DFT results

Formula, Symmetry, Method, Result
Ir₃La₂MgSb₄, #115, r²SCAN, average La Bader charge 1.59 e; average Mg Bader charge 1.58 e; average Ir Bader charge -1.34 e; average Sb Bader charge -0.18 e
Ca₂Ge₂InRh₅, #127, r²SCAN, average Ca Bader charge 1.37 e; average Rh Bader charge -0.70 e; average In Bader charge 0.44 e; average Ge Bader charge 0.17 e
La3IrAu2, C2/m, r²SCAN, average La Bader charge 1.50 e; average Ir Bader charge -1.90 e; average Au Bader charge -1.30 e
La2NiO4, Cmce, r2SCAN+U, average La Bader charge 2.10 e; average Ni Bader charge 1.26 e; average O Bader charge -1.36 e